| Compound | Space group | System | Theory | Result |
|---|---|---|---|---|
| beta-MnO2 | P42/mnm | +1.5% biaxial strain in the (001) plane, other dimensions held | PBEsol+DMFT | max. long-lived d moment (PM state) 2.912 μ_B; largest equal-time local magnetic moment of any d shell 3.116 μ_B |
| MoIrGe | F-43m, #216 | - | PBEsol+DMFT | max. long-lived d moment (PM state) 0.250 μ_B; largest equal-time local magnetic moment of any d shell 1.812 μ_B; quasiparticle mass enhancement factor m*/m_b 1.173 |
| ZrCoAs | P4/nmm, #129 | - | PBEsol+DMFT | max. long-lived d moment (PM state) 0.255 μ_B; largest equal-time local magnetic moment of any d shell 1.466 μ_B; quasiparticle mass enhancement factor m*/m_b 1.318 |